compound  symmetry  method  result
B1 LiF  -  GGA-PBE  unit cell volume 67.36 Å³; number of atoms in the cell 8; volume per atom 8.420 Å³
Hg2SnGeP4  I-4  OFR2  unit cell volume 379.5 Å³; number of atoms in the cell 16
Sr2MgSb2  Cmc21  GGA-PBEsol  unit cell volume 660.4 Å³; number of atoms in the cell 20
GaAl2As3  P3m1  GGA-PBEsol  cell volume (6 atoms) 137.9 Å³; volume per atom 22.99 Å³
AuSbSe2  R-3m  r²SCAN  cell volume V (hexagonal axes) 365.5 Å³; number of atoms in the cell 12; volume per atom 30.46 Å³
Sn2Si5Ge  P3m1  r²SCAN  volume of the unit cell 190.8 Å³; number of formula units Z 1
PaSb  Fm-3m  r²SCAN  unit cell volume (Z = 4) 234.1 Å³
LaAgSe  P63/mmc  r²SCAN  cell volume V (Z = 2) 150.7 Å³